Compound, Space group, Method, Result
As4S, "Cmcm, #63", r²SCAN, unit cell volume (20 atoms) 553.0 Å³; volume per atom 27.65 Å³
B6C, "R-3m, #166", HSE06, "volume of the conventional unit cell (hexagonal axes, 42 atoms) 323.5 Å³"
LaIrGeO, "P4/nmm, #129", r²SCAN, cell volume (8 atoms) 147.8 Å³
inverse perovskite Ba3PbO, -, r2SCAN+rVV10, unit cell volume 162.2 Å³; number of formula units Z 1
Ba2PtAgN, "P4/mmm, #123", r2SCAN+rVV10, volume of the conventional unit cell (Z = 1) 126.6 Å³; volume per atom 25.32 Å³
CsIn2C4, "Pmma, #51", r2SCAN+rVV10, unit cell volume (Z = 2) 313.9 Å³; volume per atom 22.42 Å³
Be12SiB6, "Cm, #8", PBEsol, cell volume V (38 atoms) 297.2 Å³
V4MnNiIrSn, "Pmm2, #25", r²SCAN, volume of the conventional unit cell 113.6 Å³; number of formula units Z 1
Ba2Ag3In, "Cm, #8", r2SCAN+D3(BJ), unit-cell volume 341.1 Å³; number of formula units Z 2; volume per atom 28.42 Å³
Sr3AuPO2, "Pmm2, #25", r²SCAN, unit cell volume 1528 Å³; number of atoms in the cell 70; volume per atom 21.83 Å³
TaRhCu4, "F-43m, #216", TM, unit-cell volume (Z = 4) 300.0 Å³; volume per atom 12.50 Å³
RuPdNiSi6, "P3m1, #156", PW91, unit cell volume 135.5 Å³; number of atoms in the cell 9; volume per atom 15.05 Å³
C15H14O2, P-1, r2SCAN+rVV10, unit cell volume (62 atoms) 549.3 Å³
SnO2, "P3221, #154", MACE-MPA-0 (machine-learned potential), cell volume V 174.2 Å³; number of formula units Z 3
Zr24AsO47, "P1, #1", r²SCAN, cell volume V 857.5 Å³; number of formula units Z 1
CsSrBi, "P4/nmm, #129", PET-OMat-S (machine-learned potential), unit cell volume (6 atoms) 309.5 Å³